DFT results

DFT-r2SCAN gives Ba1 O7 Ti2 Zn2 [Imm2] a frequency of the most intense IR-active phonon of 274 cm⁻¹, a highest infrared intensity among the vibrational modes of 4325 km/mol, a total infrared intensity of 13999 km/mol and a highest LO frequency of the IR-active modes of 814 cm⁻¹.
r2SCAN+rVV10 and r2SCAN predicts that Hf2 S3 Se1 [P-3m1] has a frequency of the most intense IR-active phonon of 126 cm⁻¹, a highest infrared intensity among the vibrational modes of 1793 km/mol, a total infrared intensity of 3371 km/mol and a highest LO frequency of the IR-active modes of 319 cm⁻¹.
DFT-r2SCAN gives Ga1 O6 Rh1 Sr3 [R-3c] a frequency of the most intense IR-active phonon of 570 cm⁻¹, a highest infrared intensity among the vibrational modes of 1430 km/mol, a total infrared intensity of 6261 km/mol and a highest LO frequency of the IR-active modes of 640 cm⁻¹.
r2SCAN+rVV10 and r2SCAN gives In1 Si1 Te1 [R-3m] a frequency of the most intense IR-active phonon of 148 cm⁻¹, a highest infrared intensity among the vibrational modes of 171 km/mol, a total infrared intensity of 196 km/mol and a highest LO frequency of the IR-active modes of 289 cm⁻¹.
r2SCAN and HSE06 predicts that Gd3BiO7 [Cmcm] has a frequency of the most intense IR-active phonon of 231 cm⁻¹, a highest infrared intensity among the vibrational modes of 1701 km/mol, a total infrared intensity of 8965 km/mol and a highest LO frequency of the IR-active modes of 673 cm⁻¹.
DFT-r2SCAN predicts that Sr3AgBiO6 [R-3c] has a frequency of the most intense IR-active phonon of 266 cm⁻¹, a highest infrared intensity among the vibrational modes of 1419 km/mol, a total infrared intensity of 6374 km/mol and a highest LO frequency of the IR-active modes of 573 cm⁻¹.
r2SCAN+rVV10 and r2SCAN predicts that Ge1 Mg1 O3 [P2₁/m] has a frequency of the most intense IR-active phonon of 501 cm⁻¹, a highest infrared intensity among the vibrational modes of 536 km/mol, a total infrared intensity of 2754 km/mol and a highest LO frequency of the IR-active modes of 931 cm⁻¹.
r2SCAN and HSE06 gives Cu1 H6 O6 Sr2 [P2₁/c] a frequency of the most intense IR-active phonon of 3478 cm⁻¹, a highest infrared intensity among the vibrational modes of 2105 km/mol, a total infrared intensity of 9524 km/mol and a highest LO frequency of the IR-active modes of 3697 cm⁻¹.